CsLiMgS$_2$ (space group I-4m2, No. 119) by PET-OMAD-S (machine-learned potential) → cell volume V 239.1 Å³, number of formula units Z 2
Hf2ZrCu6 (space group P6/mmm) by r²SCAN → cell volume V (9 atoms) 134.0 Å³, volume per atom 14.89 Å³